Calculated properties

Compound	Theory	Remark	Δ(surface stress) [N/m]
H/F-terminated Si(111) (H:F = 2:1, ε = −1%)	LDA	counted from the hydrogen-terminated face	-0.0805